{"compound": "Hf2CuSi4", "space_group": "Cmcm", "system": "(001) surface, 9.1 Å film", "method": "GGA-PBEsol", "surface energy [J/m2]": 2.06}
{"compound": "Cd4BH4I7(11-22) surface", "space_group": "No. 156", "method": "r2SCAN+rVV10", "remark": "perhaps lowered by a distortion", "surface energy [J/m2]": 0.20}
{"compound": "CsLi2BiBr6", "space_group": "R-3", "system": "(11-20) surface, 10.4 Å film", "method": "GGA-PBEsol", "surface energy [J/m2]": 0.18}
{"compound": "SnTiF8(10-2) surface", "space_group": "No. 4", "method": "r2SCAN+U+rVV10", "surface energy [J/m2]": 0.16}
{"compound": "TcNbTi(11-20) surface", "space_group": "No. 156", "method": "r²SCAN", "surface energy [J/m2]": 2.44}
{"compound": "CuTaO3", "space_group": "C2/m", "system": "(111) surface", "method": "r²SCAN", "remark": "perhaps lowered by a distortion", "surface energy [J/m2]": 0.75}
{"compound": "tantalum arsenide(103) surface", "space_group": "No. 109", "method": "r²SCAN", "surface energy [J/m2]": 1.86}
{"compound": "KNi2Ga9", "space_group": "P-62m", "system": "(11-21) surface, no spin", "method": "r²SCAN", "surface energy [J/m2]": 0.74}